## CdNa₂SiSe₃S [#8]
AM05 results
cell volume: 370.5 Å³
number of formula units Z: 2

## Sn₆As₃I₂Cl [#12]
PBE results
cell volume (24 atoms): 732.6 Å³

## geikielite (TiMgO₃)
optB86b-vdW results
cell volume (hexagonal axes, Z = 6): 309.6 Å³

## CoMnPaSi₂ [#129]
r2SCAN results
cell volume: 151.7 Å³
number of atoms in the cell: 10

## hexagonal-diamond Ge [#194]
Tersoff (force field) results
cell volume (4 atoms): 90.51 Å³

## CuSe [#164]
r2SCAN+rVV10 results
cell volume: 78.84 Å³
number of formula units Z: 2

## Pd6Ag5Au [C2/m]
r2SCAN results
cell volume (Z = 2): 383.8 Å³
volume per atom: 15.99 Å³

## InTeI [#36]
HSE06+D3 results
cell volume (12 atoms): 432.7 Å³